Calculations on rhombohedral ordered CaI0.5Br1.5 [R-3m, No. 166] with r2SCAN+rVV10 shifted to the HSE06 gap yield a direct absorption onset at α = 1 μm⁻¹ of 5.33 eV, a calculated E_onset − E_g of 0.23 eV, a direct absorption onset at α = 10 μm⁻¹ of 5.91 eV, a direct contribution to the absorption coefficient at 589 nm of 0.00 per μm and a maximum theoretical PV efficiency for a 0.5-micrometer-thick absorber (direct absorption only) of 0.0 %.

Calculations on monoclinic calcium metavanadate (CaV2O6) [C2/c, No. 15] with r2SCAN shifted to the HSE06 gap yield a direct absorption onset at α = 1 μm⁻¹ of 4.77 eV, a calculated E_onset − E_g of 0.07 eV, a direct absorption onset at α = 10 μm⁻¹ of 4.94 eV, a direct contribution to the absorption coefficient at 589 nm of 0.00 per μm and a maximum theoretical PV efficiency for a 0.5-micrometer-thick absorber (direct absorption only) of 0.0 %.

With r2SCAN+rVV10 shifted to the HSE06 gap, we obtain for monoclinic C13H9ClOS [P21, No. 4] a direct absorption onset at α = 1 μm⁻¹ of 3.25 eV, a calculated E_onset − E_g of 0.37 eV, a direct absorption onset at α = 10 μm⁻¹ of 3.25 eV, a direct contribution to the absorption coefficient at 589 nm of 0.00 per μm and a maximum theoretical PV efficiency for a 0.5-micrometer-thick absorber (direct absorption only) of 2.2 %.

With r2SCAN+U shifted to the HSE06 gap, we obtain for monoclinic CrMgAs2O7 [P21/c, No. 14] a direct absorption onset at α = 1 μm⁻¹ of 3.49 eV, a calculated E_onset − E_g of 0.73 eV, a direct absorption onset at α = 10 μm⁻¹ of 6.42 eV, a direct contribution to the absorption coefficient at 589 nm of 0.00 per μm and a maximum theoretical PV efficiency for a 0.5-micrometer-thick absorber (direct absorption only) of 2.0 %.